According to r²SCAN with HSE06 band edges, the Mg5Ga2/β-Ga2O3(100) metal-semiconductor junction (remark: this method failed its lab check) has a Schottky barrier height for electrons of 0.14 eV and a Schottky barrier height for holes of 4.04 eV.

At the r²SCAN with HSE06 band edges level, ZrSi2 on Si(001), with segregated P (remark: this method failed its lab check) shows a Schottky barrier height for electrons of 0.20 eV and a Schottky barrier height for holes of 0.92 eV.

At the r²SCAN with HSE06 band edges level, the V3Sn/InGaP2(001) metal-semiconductor junction (remark: this method failed its lab check) shows a Schottky barrier height for electrons of 0.94 eV and a Schottky barrier height for holes of 0.80 eV.

At the r²SCAN with HSE06 band edges level, the Ni/BeTe(001) metal-semiconductor junction (remark: this method failed a lab check: a barrier's change between two contacts on one III–V crystal; this method failed a lab check: a barrier's change between two nitrides or other such compounds on Si or Ge) shows a Schottky barrier height for electrons of 2.15 eV and a Schottky barrier height for holes of 0.259 eV.

According to HSE06, Co in place of Ti at the interface of C54-TiSi2(010) on Si(001) (1.35×10¹⁴ per cm²) (remark: another sort of site lies lower; an idealized interface; the same calculation in r2SCAN failed its lab check) has an electron Schottky barrier height of 0.53 eV and a Schottky barrier height for holes of 0.62 eV.

According to r²SCAN+rVV10 with HSE06 band edges, Ta(110)/NaF(001) has a Schottky barrier height for electrons of 2.15 eV.

According to r²SCAN+rVV10 with HSE06 band edges, I4/m Ti4O5(001) on P-4m2 InGaSb2(100) [zincblende (110)] (remark: this method failed a lab check: a barrier's change between two metals on one substrate) has a Schottky barrier height for electrons of 0.02 eV and a Schottky barrier height for holes of 0.09 eV.

At the r²SCAN+rVV10 with HSE06 band edges level, BeS(100) [F-43m] with a Ti2AlC(0001) [P6_3/mmc] overlayer (remark: this method failed a lab check: a barrier's change between two metals on one substrate) shows a Schottky barrier height for electrons of 1.41 eV and a Schottky barrier height for holes of 2.67 eV.

According to r²SCAN+rVV10 with HSE06 band edges, ZnO2H2(001) [P2_12_12_1] with a TiAl3(101) [I4/mmm] overlayer (remark: this method failed a lab check: a barrier's change between two metals on one substrate) has a Schottky barrier height for electrons of 0.942 eV and a Schottky barrier height for holes of 3.98 eV.

At the r²SCAN+rVV10 with HSE06 band edges level, TiO2(110) [P4_2/mnm] with a La(0001) [P6_3/mmc] overlayer (remark: this method failed a lab check: a barrier's change between two metals on one substrate) shows a Schottky barrier height for electrons of 0.38 eV and a Schottky barrier height for holes of 2.99 eV.

At the r²SCAN+rVV10 with HSE06 band edges level, I4/mmm TiGa3(112) on F-43m BeS(110) (remark: this method failed a lab check: a barrier's change between two metals on one substrate) shows a Schottky barrier height for electrons of 1.44 eV and a Schottky barrier height for holes of 2.64 eV.

According to r²SCAN+rVV10 with HSE06 band edges, Fm-3m YSe(100) on R3m BaTiO3(11-20) (remark: this method failed a lab check: a barrier's change between two metals on one substrate) has a Schottky barrier height for electrons of 0.18 eV and a Schottky barrier height for holes of 3.49 eV.

According to r²SCAN with HSE06 band edges, the Mo3Si/Si(100) metal-semiconductor junction, with Sb segregation (remark: this method failed its lab check) has a Schottky barrier height for electrons of 0.41 eV and a Schottky barrier height for holes of 0.71 eV.

According to r²SCAN with HSE06 band edges, Ta2B on InAlP2(001) (remark: this method failed its lab check) has a Schottky barrier height for electrons of 0.94 eV and a Schottky barrier height for holes of 1.29 eV.

According to r²SCAN+rVV10 with HSE06 band edges, Rb2S3(110) [Cmc2_1] with an Au(111) [Fm-3m] overlayer (remark: this method failed a lab check: a barrier's change between two metals on one substrate) has a Schottky barrier height for electrons of 1.61 eV and a Schottky barrier height for holes of 0.783 eV.

According to r²SCAN+rVV10 with HSE06 band edges, ZnS(0001)A [P6_3mc] [4H polytype] with an Al(111) [Fm-3m] overlayer (remark: this method failed a lab check: a barrier's change between two metals on one substrate) has a Schottky barrier height for electrons of 1.51 eV and a Schottky barrier height for holes of 1.93 eV. In the lab, Al on ZnS shows a Schottky barrier for electrons of 0.8 eV (300 K, vacuum cleaved, photoresponse).